compound	space group	functional	result
Ca2NiIr4Ge3	P-4m2	DFT (r2SCAN)	resistivity times mean free path along worst axis 30.3 ×10⁻¹⁶ Ω m²; spin polarisation of current -11 %
W2IrPt intermetallic	I4/mmm, #139	vdW-DF-cx	energy of formation -0.3 eV/atom